DFT results

formula	symmetry	case	theory	remark	result
Ni3BaAs2	No. 12	-	r2SCAN	-	bulk modulus K 74 GPa
Zn5TiSc4	No. 123	-	r2SCAN	-	Fermi-level DOS projected onto Sc 3d orbitals (per eV per Sc atom) 1.12; Fermi-level DOS projected onto Ti 3d orbitals (per eV per Ti atom) 0.73; Fermi-level DOS projected onto Zn 3d orbitals (per eV per Zn atom) 0.017
ZnSr3O4	No. 65	hole transport	HSE06 with spin–orbit coupling	-	maximum PF/τ at room temperature 28 ×10¹⁰ W/(m K² s); maximum PF/τ at 600 K 55 ×10¹⁰ W/(m K² s); maximum PF/τ at 900 K 66 ×10¹⁰ W/(m K² s)
AcAlNpO6	P312	-	r2SCAN shifted to the HSE06 gap	-	photon energy at which the direct absorption coefficient reaches 1 μm⁻¹ 3.72 eV; theoretical absorption onset relative to the band gap 0.14 eV; photon energy at which the direct absorption coefficient reaches 10 μm⁻¹ 4.59 eV; α_dir(589 nm) 0.00 per μm; theoretical maximum power conversion efficiency of a 0.5 μm thick solar cell from direct absorption 0.4 %
Ga2AgLiTe4	No. 82	-	r2SCAN+rVV10	without LO-TO splitting	top zone-centre optical mode 330 cm⁻¹
AuSeO3Cl	No. 2	N_{O} center, 2i position, fractional coordinates 0.09, 0.0, 0.68	r2SCAN+rVV10 with HSE06 band edges	-	zero-phonon energy for hole capture at a centre of charge -1 2.17 eV; lattice reorganization energy λ (h⁺ capture, initial q = -1) 0.37 eV; average vibrational quantum for hole capture by a center of charge -1 68 meV; crossing-point barrier for nonradiative multiphonon hole capture by the center in charge state -1 2.17 eV; Eem (radiative h⁺ capture, initial charge -1) 1.79 eV; free-to-bound emission linewidth at room temperature (hole capture in charge state -1) 0.40 eV
MoNiCo2O6	No. 146	-	optB88-vdW	-	enthalpy of formation -1.48 eV per atom
Ti2Mg2Se5	No. 12	-	r2SCAN+rVV10	-	D_calc 4.74 g/cm³; decomposition energy ΔEd (compound minus competing phases) 54 meV per atom; atomization energy per atom 4.36 eV per atom; DOS at EF 0.20 per eV per atom
MoK3O3F3	No. 146	Ta_{Mo} center, x_Ta = 14.3%	r2SCAN	-	total spin magnetic moment of the cell 1 μ_B; largest atomic spin magnetic moment 0.334 μ_B
MgAgLiSiSe3Te	No. 1	-	PBEsol	doubtful	directionally averaged hole effective mass (harmonic mean) 0.709 m_0
BeZnS2	No. 122	-	r2SCAN	-	average volume per atom 16.8 A^3/atom
Ag3NbMg2	No. 123	-	PBEsol	-	bulk modulus K 96 GPa
W3VP8	No. 8	-	r2SCAN	-	C11 413 GPa; C12 71.1 GPa; C13 106 GPa; C22 308 GPa; C23 120 GPa; C33 357 GPa
Ni4Ca2GeSb3	No. 115	-	r2SCAN	-	shortest Ni–Ge bond length 2.47 Å; shortest Ni–Sb bond length 2.47 Å; shortest Ca–Sb bond length 3.26 Å
AlTa	No. 65	-	r2SCAN	-	resistivity × MFP, worst axis 17.8 ×10⁻¹⁶ Ω m²
ZnMn4Mo	No. 216	-	r2SCAN	-	bulk modulus K 123 GPa